{"compound": "L12 TiAl3", "system": "Zn incorporated on the Al sublattice, site fraction 1/24", "method": "DFT-LDA", "remark": "doubtful: it includes the strain energy of another functional's geometry", "ΔE_sub [eV]": -0.1}
{"compound": "TaSi4C5", "space_group": "#156", "system": "Ga incorporated on the Ta sublattice, site fraction 1/4", "method": "PET-OMat-S (machine-learned potential)", "ΔE_sub [eV]": 0.3}
{"compound": "Hg2Zn2S3Te", "space_group": "#6", "system": "Br incorporated on the S sublattice (site 3 of 6), site fraction 1/12", "method": "GGA-PBEsol", "ΔE_sub [eV]": 0.3}
{"compound": "ScSbO4", "space_group": "C2/c", "system": "N substituting for O (next to 2 Sb and 1 Sc), 1 in 16", "method": "r2SCAN meta-GGA", "ΔE_sub [eV]": 4.8}
{"compound": "ordered Ba0.5Ca0.5S", "space_group": "#194", "system": "Y incorporated on the Ca sublattice, site fraction 1/8", "method": "GGA-PBEsol", "ΔE_sub [eV]": 0.0}
{"compound": "Ti3B4", "space_group": "#12", "system": "Al incorporated on the B sublattice (3-fold site), site fraction 1/20", "method": "r2SCAN meta-GGA", "ΔE_sub [eV]": 3.8}
{"compound": "ZrInTe", "space_group": "#129", "system": "Se incorporated on the Te sublattice, site fraction 1/8", "method": "SCAN+rVV10", "remark": "doubtful: it includes the strain energy of another functional's geometry", "ΔE_sub [eV]": -0.5}
{"compound": "SrZn11", "space_group": "#141", "system": "Hg incorporated on the Zn sublattice (site 1 of 3), site fraction 1/22", "method": "optB88-vdW", "remark": "doubtful: it includes the strain energy of another functional's geometry", "ΔE_sub [eV]": 0.0}
{"compound": "TiNbWAl9", "space_group": "#8", "system": "Hf incorporated on the Nb sublattice, site fraction 1/5", "method": "GGA-PBEsol", "ΔE_sub [eV]": 0.2}
{"compound": "In5AlN3As3", "space_group": "#8", "system": "Se incorporated on the As sublattice (site 2 of 3), site fraction 1/9", "method": "PET-OMAD-S (machine-learned potential)", "ΔE_sub [eV]": -0.9}
{"compound": "La4SiAs2Se", "space_group": "#10", "system": "Bi incorporated on the Si sublattice, site fraction 1/4", "method": "HSE06 hybrid DFT", "remark": "doubtful: it includes the strain energy of another functional's geometry", "ΔE_sub [eV]": -1.2}
{"compound": "Ba2ZnBi2", "space_group": "#15", "system": "Sn incorporated on the Bi sublattice, site fraction 1/12", "method": "r2SCAN+SOC", "remark": "doubtful", "ΔE_sub [eV]": 0.6}
{"compound": "Zr6NbRh5", "space_group": "#12", "system": "Sc incorporated on the Zr sublattice (next to 2 Nb and 6 Rh), site fraction 1/12", "method": "GGA-PBEsol", "ΔE_sub [eV]": -0.2}
{"compound": "YAgAl", "space_group": "#157", "system": "Mg incorporated on the Ag sublattice (next to 6 Al and 3 Y), site fraction 1/9", "method": "GGA-PBEsol", "ΔE_sub [eV]": 1.0}
{"compound": "BaPdGeSi2", "space_group": "I4mm", "system": "As substituting for Ge, 1 in 5", "method": "PET-OMat-S (machine-learned potential)", "ΔE_sub [eV]": -0.2}
{"compound": "Tl2ZrBr6", "space_group": "#148", "system": "Pb incorporated on the Tl sublattice, site fraction 1/8", "method": "HSE06 hybrid DFT", "remark": "doubtful: it includes the strain energy of another functional's geometry", "ΔE_sub [eV]": 1.6}
{"compound": "In6GaAs7", "space_group": "#8", "system": "Pb incorporated on the In sublattice (site 6 of 6), site fraction 1/18", "method": "HSE06 hybrid DFT", "remark": "doubtful", "ΔE_sub [eV]": 1.5}
{"compound": "CdZn6S7", "space_group": "#160", "system": "P incorporated on the S sublattice (site 4 of 7), site fraction 1/21", "method": "GGA-PBEsol", "ΔE_sub [eV]": 2.4}
{"compound": "Ti4RuNi3", "space_group": "#123", "system": "Pt incorporated on the Ni sublattice (site 2 of 3), site fraction 1/12", "method": "HSE06 hybrid DFT", "ΔE_sub [eV]": -1.3}
{"compound": "CsCl-type RhIn", "space_group": "Pm-3m", "system": "Ru substituting for In, 1 in 16", "method": "PET-OMat-S (machine-learned potential)", "ΔE_sub [eV]": 2.2}
{"compound": "Sn5Ge7", "space_group": "#143", "system": "B incorporated on the Ge sublattice (next to 4 Sn), site fraction 1/21", "method": "vdW-DF2", "remark": "doubtful: it includes the strain energy of another functional's geometry", "ΔE_sub [eV]": 1.0}
{"compound": "Ta3W3B4", "space_group": "#8", "system": "N incorporated on the B sublattice (site 1 of 3), site fraction 1/12", "method": "vdW-DF3-opt2", "remark": "doubtful: it includes the strain energy of another functional's geometry", "ΔE_sub [eV]": 1.7}
{"compound": "SrCaInN", "space_group": "#63", "system": "Ba incorporated on the Ca sublattice, site fraction 1/8", "method": "r2SCAN+SOC", "remark": "doubtful: it includes the strain energy of another functional's geometry", "ΔE_sub [eV]": 1.0}
{"compound": "HfTi3C2N2", "space_group": "#99", "system": "vanadium incorporated on the Ti sublattice (site 1 of 3), site fraction 1/12", "method": "SevenNet-0 (machine-learned potential)", "ΔE_sub [eV]": 1.7}
{"compound": "ZrNb2CN2", "space_group": "#164", "system": "Ta incorporated on the Zr sublattice, site fraction 1/4", "method": "HSE06 hybrid DFT", "ΔE_sub [eV]": 1.9}
{"compound": "Mg6RhIn2", "space_group": "#157", "system": "Cd incorporated on the In sublattice, site fraction 1/12", "method": "GGA-PBEsol", "ΔE_sub [eV]": 0.1}
{"compound": "La3Cu2Al3", "space_group": "#11", "system": "Ni incorporated on the Cu sublattice, site fraction 1/8", "method": "MACE-MPA-0 (machine-learned potential)", "ΔE_sub [eV]": -0.3}
{"compound": "ZnSiPAs", "space_group": "#24", "system": "Bi incorporated on the P sublattice, site fraction 1/8", "method": "HSE06 hybrid DFT", "remark": "doubtful: it includes the strain energy of another functional's geometry", "ΔE_sub [eV]": 1.7}